With r2SCAN, we obtain for Na3AuGe4 (space group No. 59) a cell volume V of 385.8 Å³ and a number of atoms in the cell of 16.
With r2SCAN+rVV10, we obtain for C6H8O4Se2 (space group No. 2) a volume of the unit cell of 223.8 Å³ and a number of atoms in the cell of 20.
Calculations on Nb10Sn7 (space group No. 162) with r2SCAN+SOC yield a cell volume V (17 atoms) of 333.6 Å³.
Calculations on BaZnSe2 (space group No. 84) with r2SCAN+rVV10 yield a conventional cell volume of 278.6 Å³, a number of formula units Z of 2 and a volume per atom of 34.83 Å³.
With r2SCAN, we obtain for potassium metasilicate (K2SiO3) (space group No. 36) (remark: doubtful) a unit cell volume of 396.2 Å³, a number of formula units Z of 4 and a volume per atom of 16.51 Å³.
Calculations on wurtzite beryllium telluride (space group No. 186) with PBEsol yield a cell volume of 88.02 Å³ and a number of atoms in the cell of 4.
Calculations on VPdAsO (space group No. 129) with r2SCAN yield a unit cell volume of 120.0 Å³, a number of atoms in the cell of 8 and a volume per atom of 15.00 Å³.
Calculations on Cd2BaP2 (space group No. 139) with vdW-DF-C09 yield a cell volume (10 atoms) of 236.4 Å³.
Calculations on BaPdSc2O6 (space group No. 162) with r2SCAN yield a conventional cell volume (10 atoms) of 159.4 Å³.
With r2SCAN, we obtain for La3N2S (space group P-3m1) a conventional cell volume (6 atoms) of 124.5 Å³ and a volume per atom of 20.75 Å³.
With MACE-MPA-0 (machine-learned potential), we obtain for ScPt5P (space group No. 123) a cell volume (Z = 1) of 110.4 Å³.
Calculations on ScNi5 (space group No. 191) with r2SCAN yield a unit-cell volume (6 atoms) of 74.94 Å³.
With rev-vdW-DF2, we obtain for Rb2TaSI5 (space group No. 107) a cell volume of 714.6 Å³, a number of atoms in the cell of 18 and a volume per atom of 39.70 Å³.
With r2SCAN, we obtain for TaV3Cu2 (space group Pm) a unit-cell volume of 81.37 Å³ and a number of atoms in the cell of 6.
Calculations on BaAu2GeSe2S2 (space group No. 5) with r2SCAN+rVV10 yield a unit-cell volume of 416.8 Å³ and a number of formula units Z of 2.
With r2SCAN, we obtain for La2ZnO4 (space group No. 62) a cell volume V of 481.9 Å³ and a number of atoms in the cell of 28.